{"compound": "Zr5TiIr6", "space_group": "C2/m", "method": "r²SCAN", "remark": "metallic, and in good metals electrons carry most of the heat", "bulk over shear modulus": 2.81, "longitudinal sound speed [km/s]": 4.82, "transverse sound speed [km/s]": 2.37, "mean sound speed [km/s]": 2.66, "Debye temperature [K]": 304, "minimum lattice thermal conductivity [W/(m K)]": 0.78}
{"compound": "RbSbBrF3", "space_group": "P-1", "method": "r²SCAN", "bulk over shear modulus": 1.96, "longitudinal sound speed [km/s]": 2.63, "transverse sound speed [km/s]": 1.45, "mean sound speed [km/s]": 1.61, "Debye temperature [K]": 170, "minimum lattice thermal conductivity [W/(m K)]": 0.38}
{"compound": "SrMg2Au2Ge2", "space_group": "R-3m", "method": "r²SCAN", "remark": "metallic, and in good metals electrons carry most of the heat", "bulk over shear modulus": 1.69, "longitudinal sound speed [km/s]": 4.03, "transverse sound speed [km/s]": 2.32, "mean sound speed [km/s]": 2.57, "Debye temperature [K]": 274, "minimum lattice thermal conductivity [W/(m K)]": 0.62}
{"compound": "BiZnO2F", "space_group": "P4mm", "method": "r²SCAN", "bulk over shear modulus": 2.30, "longitudinal sound speed [km/s]": 3.86, "transverse sound speed [km/s]": 2.02, "mean sound speed [km/s]": 2.26, "Debye temperature [K]": 277, "minimum lattice thermal conductivity [W/(m K)]": 0.74}
{"compound": "Fe6Ni5Cu", "space_group": "Cmmm", "method": "r²SCAN", "remark": "metallic, and in good metals electrons carry most of the heat", "bulk over shear modulus": 2.32, "longitudinal sound speed [km/s]": 5.93, "transverse sound speed [km/s]": 3.10, "mean sound speed [km/s]": 3.47, "Debye temperature [K]": 461, "minimum lattice thermal conductivity [W/(m K)]": 1.3}
{"compound": "C26H32Cd2N6O12", "space_group": "P-1", "method": "r2SCAN+rVV10", "bulk over shear modulus": 2.19, "longitudinal sound speed [km/s]": 3.86, "transverse sound speed [km/s]": 2.06, "mean sound speed [km/s]": 2.30, "Debye temperature [K]": 327, "minimum lattice thermal conductivity [W/(m K)]": 1.0}
{"compound": "Ti2O(PO4)2", "space_group": "P-1", "method": "r²SCAN", "bulk over shear modulus": 1.41, "longitudinal sound speed [km/s]": 4.61, "transverse sound speed [km/s]": 2.78, "mean sound speed [km/s]": 3.08, "Debye temperature [K]": 369, "minimum lattice thermal conductivity [W/(m K)]": 0.92}
{"compound": "SrBi2B4O10", "space_group": "P-1", "method": "r²SCAN", "bulk over shear modulus": 1.73, "longitudinal sound speed [km/s]": 4.33, "transverse sound speed [km/s]": 2.48, "mean sound speed [km/s]": 2.75, "Debye temperature [K]": 354, "minimum lattice thermal conductivity [W/(m K)]": 0.97}
{"compound": "Sr2H3I", "space_group": "P-3m1", "method": "r²SCAN", "bulk over shear modulus": 1.57, "longitudinal sound speed [km/s]": 3.89, "transverse sound speed [km/s]": 2.28, "mean sound speed [km/s]": 2.53, "Debye temperature [K]": 278, "minimum lattice thermal conductivity [W/(m K)]": 0.64}
{"compound": "MnRhSn4", "space_group": "I422", "method": "r²SCAN", "remark": "metallic, and in good metals electrons carry most of the heat", "bulk over shear modulus": 1.71, "longitudinal sound speed [km/s]": 4.20, "transverse sound speed [km/s]": 2.41, "mean sound speed [km/s]": 2.67, "Debye temperature [K]": 292, "minimum lattice thermal conductivity [W/(m K)]": 0.68}
{"compound": "Y2ScP2", "space_group": "P4/mbm", "method": "r²SCAN", "remark": "metallic, and in good metals electrons carry most of the heat", "bulk over shear modulus": 1.48, "longitudinal sound speed [km/s]": 6.24, "transverse sound speed [km/s]": 3.72, "mean sound speed [km/s]": 4.12, "Debye temperature [K]": 443, "minimum lattice thermal conductivity [W/(m K)]": 0.99}
{"compound": "AgGa5Se8", "space_group": "P-42m", "method": "r2SCAN+rVV10", "bulk over shear modulus": 2.09, "longitudinal sound speed [km/s]": 3.63, "transverse sound speed [km/s]": 1.96, "mean sound speed [km/s]": 2.19, "Debye temperature [K]": 225, "minimum lattice thermal conductivity [W/(m K)]": 0.50}
{"compound": "Er5Mg24", "space_group": "I-43m", "method": "r²SCAN", "remark": "metallic, and in good metals electrons carry most of the heat", "bulk over shear modulus": 1.76, "longitudinal sound speed [km/s]": 4.71, "transverse sound speed [km/s]": 2.68, "mean sound speed [km/s]": 2.98, "Debye temperature [K]": 307, "minimum lattice thermal conductivity [W/(m K)]": 0.67}
{"compound": "Pd5Bi", "space_group": "Cmmm", "method": "r²SCAN", "remark": "metallic, and in good metals electrons carry most of the heat", "bulk over shear modulus": 3.94, "longitudinal sound speed [km/s]": 4.08, "transverse sound speed [km/s]": 1.78, "mean sound speed [km/s]": 2.01, "Debye temperature [K]": 235, "minimum lattice thermal conductivity [W/(m K)]": 0.66}
{"compound": "NiFeO(PO4)", "space_group": "Pnma", "method": "r2SCAN+U", "bulk over shear modulus": 2.45, "longitudinal sound speed [km/s]": 7.39, "transverse sound speed [km/s]": 3.80, "mean sound speed [km/s]": 4.26, "Debye temperature [K]": 573, "minimum lattice thermal conductivity [W/(m K)]": 1.7}
{"compound": "HfSe", "space_group": "I4_1md", "method": "r²SCAN", "bulk over shear modulus": 1.68, "longitudinal sound speed [km/s]": 4.73, "transverse sound speed [km/s]": 2.72, "mean sound speed [km/s]": 3.02, "Debye temperature [K]": 335, "minimum lattice thermal conductivity [W/(m K)]": 0.79}
{"compound": "ZrPtZn3", "space_group": "P2_1/m", "method": "r²SCAN", "remark": "metallic, and in good metals electrons carry most of the heat", "bulk over shear modulus": 2.53, "longitudinal sound speed [km/s]": 4.48, "transverse sound speed [km/s]": 2.28, "mean sound speed [km/s]": 2.55, "Debye temperature [K]": 303, "minimum lattice thermal conductivity [W/(m K)]": 0.80}
{"compound": "C14H18N12O8Zn", "space_group": "P-1", "method": "r2SCAN+rVV10", "bulk over shear modulus": 2.35, "longitudinal sound speed [km/s]": 3.67, "transverse sound speed [km/s]": 1.91, "mean sound speed [km/s]": 2.14, "Debye temperature [K]": 299, "minimum lattice thermal conductivity [W/(m K)]": 0.92}
{"compound": "Mg3HfPd4", "space_group": "P4/mmm", "method": "r²SCAN", "remark": "metallic, and in good metals electrons carry most of the heat", "bulk over shear modulus": 3.17, "longitudinal sound speed [km/s]": 4.13, "transverse sound speed [km/s]": 1.95, "mean sound speed [km/s]": 2.19, "Debye temperature [K]": 256, "minimum lattice thermal conductivity [W/(m K)]": 0.69}
{"compound": "SmIr3B2", "space_group": "P6/mmm", "method": "r²SCAN", "remark": "metallic, and in good metals electrons carry most of the heat", "bulk over shear modulus": 2.06, "longitudinal sound speed [km/s]": 5.28, "transverse sound speed [km/s]": 2.87, "mean sound speed [km/s]": 3.20, "Debye temperature [K]": 399, "minimum lattice thermal conductivity [W/(m K)]": 1.1}
{"compound": "La2Mg4CuAu", "space_group": "Amm2", "method": "r²SCAN", "remark": "metallic, and in good metals electrons carry most of the heat", "bulk over shear modulus": 1.94, "longitudinal sound speed [km/s]": 4.01, "transverse sound speed [km/s]": 2.22, "mean sound speed [km/s]": 2.47, "Debye temperature [K]": 254, "minimum lattice thermal conductivity [W/(m K)]": 0.56}
{"compound": "Sr(NH2)2", "space_group": "P2_1/c", "method": "r²SCAN", "bulk over shear modulus": 2.88, "longitudinal sound speed [km/s]": 3.96, "transverse sound speed [km/s]": 1.93, "mean sound speed [km/s]": 2.17, "Debye temperature [K]": 285, "minimum lattice thermal conductivity [W/(m K)]": 0.85}
{"compound": "Sc3GeTe2", "space_group": "C2/c", "method": "r²SCAN", "remark": "metallic, and in good metals electrons carry most of the heat", "bulk over shear modulus": 1.55, "longitudinal sound speed [km/s]": 4.94, "transverse sound speed [km/s]": 2.91, "mean sound speed [km/s]": 3.23, "Debye temperature [K]": 333, "minimum lattice thermal conductivity [W/(m K)]": 0.72}
{"compound": "Li4Nd3Ge4", "space_group": "Immm", "method": "r²SCAN", "remark": "metallic, and in good metals electrons carry most of the heat", "bulk over shear modulus": 1.27, "longitudinal sound speed [km/s]": 4.74, "transverse sound speed [km/s]": 2.93, "mean sound speed [km/s]": 3.24, "Debye temperature [K]": 353, "minimum lattice thermal conductivity [W/(m K)]": 0.79}